According to PBEsol, Zn3NF3 (Pm-3m) has a lowest zone-centre optic mode frequency (negative when imaginary) of 106.2 cm^-1, a ⟨ε_∞⟩ of 4.171, a mean phonon thermal conductivity κ_ph at a temperature of 300 K of 5.145 W m-1 K-1, an average κ_L at 300 K (isotopically pure) of 5.178 W m-1 K-1, a n_∞ (orientational average) of 2.042 and a n_e − n_o of 0.000.
At the r2SCAN level, Cd2OSe (P3m1) (under an applied pressure of 1 GPa) shows a lowest zone-centre optic mode frequency (negative when imaginary) of 31.78 cm^-1.
According to r2SCAN, FeCo2Pt (P4/mmm) has a lowest zone-centre optic mode frequency (negative when imaginary) of 139.5 cm^-1.
At the HSE06 level, MgRuGa (Pmmm) (under biaxial strain of +1.6% in the (100) plane) shows a lowest zone-centre optic mode frequency (negative when imaginary) of 147.4 cm^-1.
At the PBEsol level, KLi2Bi (R-3m) shows a lowest zone-centre optic mode frequency (negative when imaginary) of 63.17 cm^-1, a mean phonon thermal conductivity κ_ph at a temperature of 300 K of 1.486 W m-1 K-1, a phonon thermal conductivity κ_ph in the plane normal to c at 300 K of 1.966 W m-1 K-1 and an average κ_L at 300 K (isotopically pure) of 1.508 W m-1 K-1.
At the r2SCAN level, Mg3ZnSe4 (P-43m) (under an applied pressure of 10 GPa) shows a lowest zone-centre optic mode frequency (negative when imaginary) of 52.01 cm^-1, a ⟨ε_∞⟩ of 4.752, a n_∞ (orientational average) of 2.180 and a n_e − n_o of 0.000.
At the PBEsol level, MgCd2Zn2O5 (R3m) (under biaxial strain of +2% in the (10-10) plane) shows a lowest zone-centre optic mode frequency (negative when imaginary) of 34.21 cm^-1.
According to SevenNet-l3i5 (machine-learned potential), La2TeS (R-3m) has a lowest zone-centre optic mode frequency (negative when imaginary) of 84.22 cm^-1.